With HSE06, we obtain for SrCa3Ir2Ag2N2 (Fmmm) a B0 of 80 GPa.

With r²SCAN, we obtain for Ba4Au3Al intermetallic (Pmm2) an Au–Al nearest-neighbor distance of 2.70 Å, a nearest-neighbour Au–Au distance of 3.02 Å, a Ba–Au nearest-neighbor distance of 3.34 Å and a Ba–Al nearest-neighbor distance of 3.38 Å.

With r²SCAN, we obtain for a self-trapped electron polaron in InGa2N3 (indium gallium nitride) (Cmc2_1) (remark: no self-trapped carrier was found) a self-trapping energy of 0.00 eV.

Calculations on AlCl3 (R-3) (at 3 GPa) with vdW-DF2 (remark: without LO-TO splitting) yield a highest phonon wavenumber at q = 0 (without LO–TO splitting) of 418 cm^-1.

With r2SCAN, quasi-harmonic to first order, we obtain for Al16SiSb15 (I-43m) a mean linear thermal expansion coefficient at room temperature from r2SCAN of 4.7 10⁻⁶/K, a mean αL (r²SCAN, 300–1000 K) of 5.5 10⁻⁶/K, a r2SCAN Grüneisen parameter γ at room temperature of 0.60 and an isochoric temperature derivative of pressure at room temperature from r2SCAN of 0.78 MPa/K.

With r2SCAN+D3(BJ)-ATM, we obtain for ordered In2.5Ga0.5S4 (I-4) a density of states within about 0.4 eV of the Fermi energy of 0.243 states/eV per atom.

Calculations on ScAlO3 (001) (Pnma) on top of Cs2SnCl6 (110) (Fm-3m) with r2SCAN+rVV10 yield a work of interfacial separation of 0.383 J/m2, a shortest nearest-neighbour distance across the interface of 2.68 Å and an interfacial dipole shift of 0.541 eV.

With vdW-DF-cx, we obtain for beta-KBH4 a formation enthalpy of -0.40 eV atom⁻¹. Measurements on KBH4 (Fm-3m) find a formation enthalpy of -227.4 kJ/mol (298 K).

Calculations on a Zr3Os3SiP2(11-21) slab (P-62m) with r²SCAN yield a specific surface energy of 1.94 J/m2.

With r²SCAN, we obtain for Ta2Nb3In intermetallic (P4/mmm) an average Ta Bader charge of -0.07 e, an average Nb Bader charge of 0.24 e and an average In Bader charge of -0.60 e.

Calculations on CuGaS2 (110) (I-42d) on top of LiCl (100) (Fm-3m) with r2SCAN+rVV10 yield a work of interfacial separation of 0.315 J/m2, a shortest nearest-neighbour distance across the interface of 2.39 Å and an interfacial dipole shift of 0.879 eV.

Calculations on CoCu2GeAs3 (Pc) with r2SCAN+rVV10 yield a mass density of 7.52 g/cm3, an energy above the lowest-energy combination of other phases of 185 meV atom⁻¹, an atomization energy per atom of 3.77 eV atom⁻¹ and a density of states at the Fermi level of 0.22 per eV per atom.

With r2SCAN+rVV10, we obtain for K2ZrI2Cl4 (I4/mmm) a VB1–VB2 splitting of 0.00 eV.

Calculations on CuNb2S4 (P3m1) with r2SCAN+rVV10 yield a magnetisation μ0M of 0.015 T and a spin polarization at the Fermi level of -14 %.

Calculations on Na4MnCr3Se8 (sodium manganese chromium selenide) (R-3m) with HSE06 yield a calculated Eg of 0.00 eV.

With r2SCAN with HSE06 band edges, we obtain for a tantalum-on-yttrium antisite defect in M-YTaO4 (C2/c) a no. of unpaired e⁻ (charge +2) of 0.00, a no. of unpaired e⁻ (charge +1) of 1, a no. of unpaired e⁻ (charge -1) of 1, a no. of unpaired e⁻ (charge -2) of 0.00 and a no. of unpaired e⁻ (charge -4) of 0.00.

Calculations on the (111) face of Cr3Rh intermetallic (Pm-3n) (terminated by half a layer of Rh, with 3 Cr beneath) with r²SCAN yield a specific surface energy of 2.16 J/m2.

Calculations on LiSbO3 (C2/m) with r²SCAN yield a shear modulus μ of 44 GPa and a modulus of elasticity of 113 GPa.

Calculations on Zr2InN (0001) (P6_3/mmc) on top of InGaAs2 (112) (P-4m2) [zincblende (110)] with r2SCAN+rVV10 (remark: this method failed a lab check: work of separation) yield a work of interfacial separation of 2.83 J/m2.

With HSE06, we obtain for Sc5InAlN7 (scandium indium aluminum nitride) (R3m) (remark: doubtful: it includes the strain energy of another functional's geometry) a formation enthalpy of -1.59 eV atom⁻¹.

Calculations on ordered Mg0.5Zn0.5Pt3 (Fm-3m) ((111) plane strained biaxially by -1.6%) with r²SCAN yield a mean atomic volume of 14.7 Å3/atom.

Calculations on ZnFeTi(PO4)3 (R3c) with r2SCAN+U shifted to the HSE06 gap yield a n⊥c (λ = 589 nm) of 1.85 and a refractive index along the c axis at 589 nm of 1.86.

Calculations on Ca2YSbO6 (R3) with r²SCAN yield an electron Fröhlich coupling constant of 2.02, an electron polaron binding energy Ep of 143 meV, a polaronic electron mass of 0.73 m₀, a Fröhlich polaron coupling constant for holes of 6.15 and a mean polar LO phonon energy of 69 meV.

Calculations on a random substitutional alloy of V0.5Nb0.5B (Cmcm) with r²SCAN yield a formation enthalpy of -0.82 eV atom⁻¹.

With r²SCAN, we obtain for LaPtAuSi2 (lanthanum platinum gold silicide) (P4/nmm) (remark: metallic, and in good metals electrons carry most of the heat) a bulk-to-shear modulus ratio of 2.13, a P-wave velocity VP of 4.65 km/s, a shear wave velocity of 2.50 km/s, a mean sound velocity vm of 2.79 km/s, a Debye temperature (ΘD) of 312 K and a minimum lattice thermal conductivity κ_min of 0.76 W/m-K.

Calculations on Co4GeB (Pnma) with r²SCAN yield a mass density of 8.60 g/cm3, an energy above the lowest-energy combination of other phases of 83 meV atom⁻¹, an atomization energy per atom of 4.88 eV atom⁻¹ and a density of states at the Fermi level of 0.49 per eV per atom.

With r²SCAN, we obtain for ErRu2Ge2 (erbium ruthenium germanide) (I4/mmm) an Er 5d electron count per atom (filled states) of 1.9, an occupied Er 5d band center relative to the Fermi level of -2.74 eV, a Ru 4d electron count per atom (filled states) of 7.5, an occupied Ru 4d band center relative to the Fermi level of -2.27 eV, a Ge 4s electron count per atom (filled states) of 1.3 and an occupied Ge 4s band center relative to the Fermi level of -9.39 eV.

Calculations on kesterite AgCuZnSnSe4 with r²SCAN yield a mean atomic volume of 24.7 Å3/atom.

Calculations on SrCa2V2O8 (strontium calcium vanadium oxide) (R-3) with HSE06 yield a calculated minimum direct band gap of 5.39 eV and a calculated band-gap energy (incl. SOC) of 5.32 eV.

With r2SCAN with HSE06 band edges, we obtain for a chlorine substitutional on oxygen in In2Ti2O7 (indium titanium oxide) (C2/m) (8j site at (0.23, 0.17, 0.21)) (remark: further charges may be stable) a ZPL position for hole capture by a center of charge 0 of 3.79 eV, a dFC (hole capture, initial charge state 0) of 0.80 eV, an average phonon energy for hole capture in charge state 0 of 90 meV, a lower-bound estimate of the Huang–Rhys parameter S for hole trapping in charge state 0 of 8.9, a classical barrier for nonradiative hole capture in charge state 0 of 2.81 eV and an Eem (radiative h⁺ capture, initial charge 0) of 2.99 eV.

With MACE-MPA-0 (machine-learned potential), we obtain for V2CoNi2Si4 (I4mm) an elastic stiffness c44 of 43.98 GPa, a Hill-averaged Poisson ratio of 0.374, a longitudinal sound velocity vl (polycrystalline) of 6.101 km/s, a polycrystalline transverse sound velocity of 2.739 km/s and a θD^el of 384.7 K.

With HSE06, we obtain for the (0001) face of GaAlO3 (gallium aluminum oxide) (R32) (Al-terminated, with 3 O beneath, from the bulk band edges) a surface IP of 7.39 eV.